DFT results

Calculations on KCe2S4 in Fd-3m with r2SCAN+rVV10 yield a magnetic moment on the sulfur atom of -0.02 Bohr magnetons. With r2SCAN+rVV10, we obtain for ordered Na1.5Li0.5USe3 in C2/m a magnetic moment on the uranium atom of 2.03 Bohr magnetons. Calculations on intermetallic Na15Pb4 in I-43d with r2SCAN yield a magnetic moment on the lead atom of 0.08 Bohr magnetons. Calculations on C17H11MnN5S2 in C2/c with r2SCAN+rVV10 yield a magnetic moment on the manganese atom of 3.90 Bohr magnetons.